C₆H₇IN₂S in P-1, no. 2; r2SCAN+rVV10; calculated minimum direct energy gap: 1.59 eV; calculated band-gap energy (incl. SOC): 1.43 eV
PdSe (001) [P4₂/mbc] on Si (100) [Fd-3m]; r2SCAN+rVV10; d_min (film–substrate): 2.33 angstrom; dipole-induced potential shift at the interface: 0.337 eV
Al₅Cu₃NiRh in P4mm, no. 99, -2% isotropic strain within the (100) plane; r2SCAN+SOC; N(E) within ~0.2 eV of EF: 0.265 states/eV per atom
AgMg2Ga in R3m; DFT (r2SCAN) (remark: doubtful); N(E) within ~0.2 eV of EF: 0.312 states/eV per atom
Bi2PbSnO6 in R-3; DFT (r2SCAN); calculated electronic band gap: 2.05 eV
ScZr2N3 in Immm; DFT (r2SCAN); bare conduction-electron plasma energy Ep: 6.94 eV; unscreened plasma energy (minimum over polarisation directions): 5.98 eV; lowest plasmon frequency: 2.71 eV; extent of the optically clear region above the plasmon energy: 0.54 eV; plasmonic quality factor −ε1/ε2 at 633 nm: 5.8; opaque-surface solar absorptance α_sol: 22 %
Sr2Si in P63/mmc; DFT (r2SCAN); imaginary part of the interband dielectric function at 0.5 eV: 2.4; imaginary part of the interband dielectric function at 0.75 eV: 2.6; imaginary part of the interband dielectric function at 1 eV: 7.2; imaginary part of the interband dielectric function at 1.25 eV: 11; imaginary part of the interband dielectric function at 1.5 eV: 13; imaginary part of the interband dielectric function at 2 eV: 18
Au₃AgSr₄ in Pmm2, no. 25; DFT (r2SCAN); ρλ along the worst axis: 27.3 ×10⁻¹⁶ Ω m²